First-principles data

| Compound | Space group | Theory | Result |
|---|---|---|---|
| Ag2Zn2Ga7 | C2/c, No. 15 | DFT-r2SCAN | states at the Fermi level per eV per atom of its element (Ag 4d) 0.055; states at the Fermi level per eV per atom of its element (Zn 3d) 0.012; states at the Fermi level per eV per atom of its element (Ga 4s) 0.064; states at the Fermi level per eV per atom of its element (Ga 4p) 0.32 |
| CaNiRh2Ga4 | R-3m, No. 166 | DFT-r2SCAN | states at the Fermi level per eV per atom of its element (Ca 3d) 0.37; states at the Fermi level per eV per atom of its element (Ni 3d) 0.62; states at the Fermi level per eV per atom of its element (Rh 4d) 0.63; states at the Fermi level per eV per atom of its element (Ga 4s) 0.051; states at the Fermi level per eV per atom of its element (Ga 4p) 0.32 |
| RhPt2Ge4 | R-3m, No. 166 | DFT-r2SCAN | states at the Fermi level per eV per atom of its element (Rh 4d) 0.45; states at the Fermi level per eV per atom of its element (Pt 5d) 0.23; states at the Fermi level per eV per atom of its element (Ge 4s) 0.069; states at the Fermi level per eV per atom of its element (Ge 4p) 0.26 |
| Sc6IrAl5 | Cmmm, No. 65 | DFT-r2SCAN | states at the Fermi level per eV per atom of its element (Sc 3d) 0.40; states at the Fermi level per eV per atom of its element (Ir 5d) 0.39; states at the Fermi level per eV per atom of its element (Al 3p) 0.10 |
| InSnF6 | Fm-3m | DFT-r2SCAN | states at the Fermi level per eV per atom of its element (In 5s) 0.11; states at the Fermi level per eV per atom of its element (In 5p) 0.099; states at the Fermi level per eV per atom of its element (Sn 5s) 0.66; states at the Fermi level per eV per atom of its element (Sn 5p) 0.015; states at the Fermi level per eV per atom of its element (F 2p) 0.055 |
| Rb2PuSnTe4 | P2/m, No. 10 | r2SCAN+rVV10 | states at the Fermi level per eV per atom of its element (Pu 6d) 0.28; states at the Fermi level per eV per atom of its element (Pu 5f) 1.72; states at the Fermi level per eV per atom of its element (Sn 5s) 0.69; states at the Fermi level per eV per atom of its element (Sn 5p) 0.025; states at the Fermi level per eV per atom of its element (Te 5s) 0.004; states at the Fermi level per eV per atom of its element (Te 5p) 0.47 |
| Sc6Rh2Au | Immm | DFT-r2SCAN | states at the Fermi level per eV per atom of its element (Sc 3d) 0.93; states at the Fermi level per eV per atom of its element (Rh 4d) 0.17; states at the Fermi level per eV per atom of its element (Au 5d) 0.075 |
| IrZnSn4 | C2/m, No. 12 | DFT-r2SCAN | states at the Fermi level per eV per atom of its element (Ir 5d) 0.64; states at the Fermi level per eV per atom of its element (Zn 3d) 0.009; states at the Fermi level per eV per atom of its element (Sn 5s) 0.14; states at the Fermi level per eV per atom of its element (Sn 5p) 0.24 |
| Sc6Ge2As3Te | C2/m | DFT-r2SCAN | states at the Fermi level per eV per atom of its element (Sc 3d) 0.30; states at the Fermi level per eV per atom of its element (Ge 4s) 0.003; states at the Fermi level per eV per atom of its element (Ge 4p) 0.60; states at the Fermi level per eV per atom of its element (As 4s) 0.002; states at the Fermi level per eV per atom of its element (As 4p) 0.11; states at the Fermi level per eV per atom of its element (Te 5s) 0.001 |
| RbPtTeO6 | P312, No. 149 | DFT-r2SCAN | states at the Fermi level per eV per atom of its element (Pt 5d) 0.33; states at the Fermi level per eV per atom of its element (Te 5s) 0.001; states at the Fermi level per eV per atom of its element (Te 5p) 0.014; states at the Fermi level per eV per atom of its element (O 2p) 0.097 |
| CaAg6In6 | Immm, No. 71 | DFT-r2SCAN | states at the Fermi level per eV per atom of its element (Ca 3d) 0.55; states at the Fermi level per eV per atom of its element (Ag 4d) 0.054; states at the Fermi level per eV per atom of its element (In 5s) 0.079; states at the Fermi level per eV per atom of its element (In 5p) 0.39 |
| La2Co5Zn12 | R-3m, No. 166 | DFT-r2SCAN | states at the Fermi level per eV per atom of its element (La 5d) 0.78; states at the Fermi level per eV per atom of its element (La 4f) 0.079; states at the Fermi level per eV per atom of its element (Co 3d) 0.73; states at the Fermi level per eV per atom of its element (Zn 3d) 0.010 |
| Mn4Pd7Pt | P-1 | DFT-r2SCAN | states at the Fermi level per eV per atom of its element (Mn 3d) 0.17; states at the Fermi level per eV per atom of its element (Pd 4d) 0.31; states at the Fermi level per eV per atom of its element (Pt 5d) 0.45 |
| K3AuI | P21/m, No. 11 | r2SCAN+rVV10 | states at the Fermi level per eV per atom of its element (Au 5d) 0.010; states at the Fermi level per eV per atom of its element (I 5p) 0.044 |
| Ti8In4BN3 | P-3m1 | DFT-r2SCAN | states at the Fermi level per eV per atom of its element (Ti 3d) 1.02; states at the Fermi level per eV per atom of its element (In 5s) 0.023; states at the Fermi level per eV per atom of its element (In 5p) 0.15; states at the Fermi level per eV per atom of its element (B 2p) 0.076; states at the Fermi level per eV per atom of its element (N 2p) 0.028 |
| Ag6SbBr12 | R-3, No. 148 | r2SCAN+rVV10 | states at the Fermi level per eV per atom of its element (Ag 4d) 0.33; states at the Fermi level per eV per atom of its element (Sb 5s) 0.17; states at the Fermi level per eV per atom of its element (Sb 5p) 0.017; states at the Fermi level per eV per atom of its element (Br 4p) 0.37 |